First-principles data

* La3PSe6 (Cmc21): r²SCAN+rVV10 and r²SCAN Fröhlich polaron coupling constant for holes 1.85, stabilisation energy of the hole polaron 45 meV, hole effective mass including the polaron correction 1.5 m₀, average longitudinal optical (LO) phonon energy 24 meV